DFT results

[r2SCAN shifted to the HSE06 gap] Ca2InAlS5 [Cmc2_1]: refractive index at 589 nm (along a) = 2.47, refractive index at 589 nm (along b) = 2.46, refractive index at 589 nm (along c) = 2.48